When Y2MoO6 (space group C2/c) (at 600 K) is calculated with r²SCAN, the 50% thermal conductivity accumulation frequency at 100 nm grain size is 70 cm^-1 and the 90% thermal conductivity accumulation frequency at 100 nm grain size is 335 cm^-1.

We ran r2SCAN+U on rhombohedral Ti2NiMgO6 (space group #146) (absolute temperature 600 K) and found that its 50% thermal conductivity accumulation frequency at 100 nm grain size is 104 cm^-1 and its 90% thermal conductivity accumulation frequency at 100 nm grain size is 272 cm^-1.

When triclinic CrY6Si2S14 (space group #1) (absolute temperature 600 K) is calculated with r²SCAN, the 50% thermal conductivity accumulation frequency at 100 nm grain size is 46 cm^-1 and the 90% thermal conductivity accumulation frequency at 100 nm grain size is 117 cm^-1.

When monoclinic Ag3YP2S8 (space group #15) (absolute temperature 300 K) is calculated with r²SCAN, the 50% thermal conductivity accumulation frequency at 100 nm grain size is 26 cm^-1 and the 90% thermal conductivity accumulation frequency at 100 nm grain size is 97 cm^-1.